Simulation summary

Formula	Symmetry	Method	Result
CdVBr₄	#10	r2SCAN	magnetization M 0.00 μB per atom
antifluorite Na₂S	-	PET-OMAD-S (machine-learned potential)	isotropic aggregate VP 5.129 km s⁻¹; transverse acoustic velocity vT in polycrystalline form 2.912 km s⁻¹; θD from the mean sound velocity 339.1 K
Na₄IrO₄	#87	SevenNet-l3i5 (machine-learned potential)	ΔHf -1.27 eV/atom
WReSiB	I41/amd	r2SCAN	calculated bandgap energy 0.00 eV